DFT results

Q: What does r2SCAN+rVV10 give for C12H4Cl4O2 (P-1)?
A: The cell volume per atom is 13.1 Å³ per atom.

Q: What does r²SCAN give for FeIr4 (I4/m)?
A: The cell volume per atom is 13.8 Å³ per atom.